First-principles data

Formula & Functional & Result \\
\hline
P4/mmm MnPt(101) on top of Cmc2_1 Zn2PN3(100) & r2SCAN+rVV10 & shortest distance across 2.07 Å; interface dipole 0.936 eV \\
P-4m2 CdZnTe2(112) [zincblende (110)] on Ima2 Sr2In2O5(100) & r2SCAN+rVV10 & shortest distance across 1.83 Å; interface dipole 1.08 eV \\
Fm-3m NdTe(100) on top of Pnma CuSbS2(001) & r2SCAN+rVV10 & shortest distance across 2.71 Å; interface dipole -1.68 eV \\
Fm-3m NiSi2(111) on top of R-3m RbTmS2(10-14), coincidence cell 2 & r2SCAN+rVV10 & shortest distance across 2.29 Å; interface dipole 1.52 eV \\
Pm-3m LaZn(110) on Fd-3m Si(110) & r2SCAN+rVV10 & shortest distance across 2.58 Å; interface dipole -1.65 eV \\
R-3c LaAlO3(01-12) on Fm-3m K2O(111) & r2SCAN+rVV10 & shortest distance across 2.20 Å \\
Pm-3m SmRh(100) on top of C2/m Zn2V2O7(111) & r2SCAN+rVV10 & shortest distance across 2.23 Å; interface dipole -1.68 eV \\
P6_3/m Ca5P3O12F(11-20) on top of Fd-3m Si(111) & r2SCAN+rVV10 & shortest distance across 1.74 Å \\
Pm-3m HoTl(110) on top of Fd-3m Gd2Ti2O7(110) & r2SCAN+rVV10 & shortest distance across 2.13 Å; interface dipole 1.01 eV \\
Fm-3m Pb(110) on Fm-3m CoO(100) & r2SCAN+rVV10 & shortest distance across 2.85 Å; interface dipole 0.197 eV \\
P6_3/mcm Nb5N6(10-10) on top of I4_1/a SrMoO4(001) & r2SCAN+rVV10 & shortest distance across 1.95 Å; interface dipole -0.25 eV \\
Imma BaAg2(011) on top of I-42d SiO2(100) & r2SCAN+rVV10 & shortest distance across 2.47 Å \\